DFT results

formula & space group & method & result \\
\hline
LaNi$_4$Rh & Cmmm & r²SCAN & volume of the conventional unit cell (12 atoms) 175.9 Å³ \\
ZrGa2-type TiAl$_2$ & - & r²SCAN & cell volume V 188.4 Å³; number of formula units Z 4; volume per atom 15.70 Å³ \\